Simulation summary

Q: What does r²SCAN+U give for Ag$_{2}$PuF$_{6}$ (space group Immm, #71)?
A: The shortest Pu–F bond length is 2.21 angstrom and the shortest Ag–F bond length is 2.51 angstrom.

Task: estimate the HSE06 + spin-orbit coupling result for hole-type charge carriers in La$_{2}$O$_{2}$(O$_{2}$) (space group C2/m, #12).
Answer: S (300 K, doping 1e+18 cm⁻³) 651 uV/K, S (300 K, doping 1e+19 cm⁻³) 453 uV/K, S (300 K, doping 1e+20 cm⁻³) 264 uV/K and S (300 K, doping 1e+21 cm⁻³) 135 uV/K

Task: estimate the r²SCAN result for Na$_{4}$PmTb$_{3}$S$_{8}$ (space group R-3m, #166).
Answer: m$_{e}$* in the ab plane 0.53 m_e and electron effective mass along c 0.76 m_e

Task: estimate the PET-MAD-S 1.6 (machine-learned potential) result for Cs$_{3}$RbTe$_{2}$Cl$_{8}$Br$_{4}$ (space group P-4m2, #115).
Answer: VRH shear modulus G 7.05 GPa, Young's modulus E in the Hill approximation 17.74 GPa, maximum phonon frequency at Γ (simulation cell) 275.1 cm-1, formation energy referenced to the I4/mmm phases of Cs$_{2}$TeCl$_{4}$Br$_{2}$ and Rb$_{2}$TeCl$_{4}$Br$_{2}$ 0.693 meV/atom, Poisson's ratio from the Hill-averaged bulk and shear moduli 0.259 and polycrystalline longitudinal elastic wave velocity v$_{l}$ 2.428 km s⁻¹

Task: estimate the r²SCAN + spin-orbit coupling result for CB electrons in Bi$_{2}$TeO$_{6}$ (space group P2$_{1}$/c, #14).
Answer: peak relaxation-time-normalized power factor at 300 K 16 ×10¹⁰ W/(m K² s), peak relaxation-time-normalized power factor at 600 K 24 ×10¹⁰ W/(m K² s) and peak relaxation-time-normalized power factor at 900 K 26 ×10¹⁰ W/(m K² s)

Q: What does r²SCAN give for YZrAg$_{6}$ (space group Pmm2, #25)?
A: The resistivity–mean free path product along the worst axis is 26.2 ×10⁻¹⁶ Ω m².

Q: What does r²SCAN give for a (02-21)-oriented langasite-type barium tantalum gallium silicate surface?
A: The specific surface energy is 1.1 J/m².

Q: What does r²SCAN give for Co2Al5 (space group R-3m) (no spin)?
A: The average DOS within approximately ±0.4 eV of the Fermi level is 0.635 states/eV per atom.

Task: estimate the r²SCAN+rVV10 with HSE06 band edges result for WSSe on GeSe (remark: this method failed a lab check: barrier for holes).
Answer: hole barrier from the bottom layer into the top layer 0.247 eV

Q: What does r²SCAN + spin-orbit coupling give for hole-type charge carriers in MgCdS$_{2}$ (space group P-4m2, #115)?
A: The peak relaxation-time-normalized power factor at 300 K is 18 ×10¹⁰ W/(m K² s), the peak relaxation-time-normalized power factor at 600 K is 54 ×10¹⁰ W/(m K² s) and the peak relaxation-time-normalized power factor at 900 K is 84 ×10¹⁰ W/(m K² s).

Task: estimate the HSE result for hydrogen in an interstitial position in Rb$_{3}$Tl$_{2}$I$_{5}$ (space group C2/m, #12).
Answer: transition level ε(+1/-1) measured from the VBM 1.82 eV and transition level ε(+1/-1) measured down from the CBM 1.99 eV

Q: What does r²SCAN give for Nb$_{2}$S$_{3}$ (space group P6$_{3}$22, #182)?
A: The atomic volume is 19 Å³ per atom.

Q: What does r²SCAN+rVV10 give for defect chalcopyrite HgAl$_{2}$Te$_{4}$?
A: The specific heat c$_{v}$ at 298 K is 0.215 kJ/(kg K).

Task: estimate the r²SCAN result for YMgPd$_{4}$In$_{2}$ (space group R-3m, #166).
Answer: unscreened plasma energy of the conduction electrons 5.43 eV, minimum unscreened plasma energy over polarizations 4.50 eV, energy of the lowest-lying plasmon 12.24 eV, plasmonic quality factor −ε$_{1}$/ε$_{2}$ at 633 nm 0.64, solar absorptance at zero transmittance 34 % and visible light transmission (VLT) through a 10 nm film 41 %

Q: What does r²SCAN give for Fe$_{9}$Al$_{13}$Ge$_{2}$ (space group C2/m, #12)?
A: The atomic volume is 12 Å³ per atom.

Task: estimate the r²SCAN+rVV10 result for MgSn$_{5}$Te$_{6}$ (space group C2/m, #12) (evaluated at temperature T = 300 K).
Answer: phonon thermal conductivity along the a axis 1.3 W/m·K, κ$_{L}$,b 1.2 W/m·K and κ$_{L}$ along c 1.3 W/m·K

Q: What does HSE06 + spin-orbit coupling give for Ag$_{2}$CdSiO$_{4}$ (space group I-4, #82)?
A: The Seebeck coefficient S$_{a}$ of the undoped material at 600 K is -514 uV/K, the Seebeck coefficient S$_{a}$ of the undoped material at 900 K is -391 uV/K, the intrinsic c-axis thermopower at 600 K is -850 uV/K and the intrinsic c-axis thermopower at 900 K is -607 uV/K.

Q: What does r²SCAN give for TiVMn$_{2}$ (space group P4/mmm, #123)?
A: The reflectance (λ = 450 nm) is 47 %, the reflectance (λ = 550 nm) is 46 %, the reflectance (λ = 633 nm) is 48 % and the reflectance (λ = 650 nm) is 49 %.

Q: What does PET-OMAD-S (machine-learned potential) give for Hf$_{3}$ScP$_{4}$ (space group P3m1, #156)?
A: The C$_{44}$ is 121.3 GPa, the Poisson's ratio from the Hill-averaged bulk and shear moduli is 0.272, the polycrystalline longitudinal elastic wave velocity v$_{l}$ is 5.260 km s⁻¹, the shear sound speed (polycrystalline) is 2.942 km s⁻¹ and the Debye temperature from elastic wave velocities is 374.1 K.

Task: estimate the r²SCAN+U result for K$_{2}$WF$_{7}$ (space group C2/c, #15).
Answer: m(W) 0.47 μB

Q: What does r²SCAN + spin-orbit coupling give for hole-type charge carriers in Cs$_{2}$Li$_{2}$GeO$_{4}$ (space group P-1, #2) (remark: The holes are so heavy that they may hop rather than move in bands, which the calculation assumes)?
A: The peak relaxation-time-normalized power factor at 300 K is 7.3 ×10¹⁰ W/(m K² s), the peak relaxation-time-normalized power factor at 600 K is 8.9 ×10¹⁰ W/(m K² s) and the peak relaxation-time-normalized power factor at 900 K is 9.0 ×10¹⁰ W/(m K² s).

Task: estimate the r²SCAN+U result for LuCrO$_{4}$ (space group I4$_{1}$22, #98).
Answer: depth of the other spin channel's band edge below the valence band maximum 2.06 eV and energy separation between the spin-up and spin-down conduction band minima 0.66 eV

Q: What does r²SCAN+rVV10 give for Ge$_{50}$Si$_{11}$Te$_{39}$ glass (at.%) (remark: a learned potential made the glass; this method failed its lab check; its conductivities tend to be low)?
A: The 600 K thermal conductivity by the Allen-Feldman (AF) method is 0.179 W/m·K.

Q: What does r²SCAN+rVV10 give for SiO$_{2}$–Al$_{2}$O$_{3}$–GeO$_{2}$–ZrO$_{2}$ glass (61.2 mol% SiO$_{2}$, 9.3 mol% Al$_{2}$O$_{3}$, 17.5 mol% GeO$_{2}$, 12 mol% ZrO$_{2}$) (remark: a learned potential made the glass)?
A: The isochoric specific heat capacity from harmonic phonons at 100 K is 0.238 kJ/(kg K), the isochoric specific heat capacity from harmonic phonons at 150 K is 0.368 kJ/(kg K), the isochoric specific heat capacity from harmonic phonons at 200 K is 0.475 kJ/(kg K), the isochoric specific heat capacity from harmonic phonons at 250 K is 0.564 kJ/(kg K), the isochoric specific heat capacity from harmonic phonons at 300 K is 0.636 kJ/(kg K) and the isochoric specific heat capacity from harmonic phonons at 400 K is 0.742 kJ/(kg K).